Calculations on MnCo2O6 (space group C2/m) with PBE+D3(BJ) yield a unit cell volume (18 atoms) of 186.4 Å³.

Calculations on cubic GaN with MACE-MPA-0 (machine-learned potential) yield a unit cell volume (Z = 4) of 93.44 Å³.